DFT results

When tetragonal GdZnAsO [No. 129] is calculated with r2SCAN, the E_form is -2.02 eV/atom.
We ran r2SCAN+U on cubic Sr2MnZrO6 [No. 225] and found that its E_form is -3.12 eV/atom.
When cubic Ra2YbTaO6 [No. 225] is calculated with r2SCAN, the E_form is -3.31 eV/atom.
We ran r2SCAN on orthorhombic TiTaNbMo2Tc2 [No. 62] and found that its E_form is -0.40 eV/atom.
We ran r2SCAN+rVV10 on Rb3Tl2NpSe6 [C2/m] and found that its E_form is -1.06 eV/atom.
We ran HSE06 on tetragonal TaNbCu3Ru3 [No. 99] and found that its E_form is -0.08 eV/atom.
When orthorhombic NdCo2Cd [No. 51] is calculated with PBEsol, the E_form is -0.14 eV/atom.
When Rb2AsCl5 [I4mm] is calculated with r2SCAN, the E_form is -1.56 eV/atom.
When monoclinic C11H11NO2 [No. 4] is calculated with r2SCAN+rVV10, the E_form is -0.22 eV/atom.
We ran PBEsol on orthorhombic TiNbFe3Pt3 [No. 25] (1 + 1 superlattice) and found that its E_form is -0.51 eV/atom.
When KCePo2 [R-3m] is calculated with r2SCAN+rVV10, the E_form is -1.40 eV/atom.
We ran rev-vdW-DF2 on orthorhombic AgCNO [No. 63] and found that its E_form is 0.35 eV/atom.
When orthorhombic Rb2Cu2HfTe4 [No. 21] is calculated with r2SCAN+rVV10, the E_form is -0.85 eV/atom.
We ran r2SCAN+U on orthorhombic NaCrU2O8 [No. 65] and found that its E_form is -2.85 eV/atom.
When monoclinic ZrSc3Ir6In4 [No. 6] is calculated with r2SCAN, the E_form is -0.71 eV/atom.
We ran r2SCAN on tetragonal Y6Fe13Sn [No. 140] and found that its E_form is -0.15 eV/atom.
When YbRuO3 [Pnma] is calculated with r2SCAN+rVV10 (remark: doubtful: it includes the strain energy of another functional's geometry), the E_form is -2.33 eV/atom.
When HfTi2In [P4/mmm] is calculated with r2SCAN, the E_form is -0.18 eV/atom.
We ran vdW-DF3-opt1 on tetragonal HfVGe [No. 129] (remark: doubtful: it includes the strain energy of another functional's geometry) and found that its E_form is -0.66 eV/atom.
We ran r2SCAN+rVV10 on cubic La2AgGa [No. 225] and found that its E_form is -0.46 eV/atom.
We ran r2SCAN on triclinic PdAlF6 [No. 2] and found that its E_form is -2.60 eV/atom.
When monoclinic ScTe2 [No. 12] is calculated with r2SCAN+rVV10, the E_form is -1.12 eV/atom.
When cubic europium hexaboride (EuB6) [No. 221] is calculated with AM05, the E_form is -0.47 eV/atom.
We ran r2SCAN+rVV10 on monoclinic Ag3RuCl6 [No. 10] and found that its E_form is -0.72 eV/atom.